Computed values

HISS+SOC run on RhCu3 in P-6m2 finished: cell volume V = 50.03 Å³, number of formula units Z = 1, volume per atom = 12.51 Å³
r2SCAN meta-GGA run on VIr3 in P6_3/mmc finished: unit-cell volume = 110.2 Å³, number of atoms in the cell = 8
DFT (PBE) run on Sn2GeTe3 in P-3m1 finished: conventional cell volume (Z = 1) = 184.7 Å³
r2SCAN+rVV10 run on RbCdInI4 in P21/m finished: cell volume = 587.3 Å³, number of atoms in the cell = 14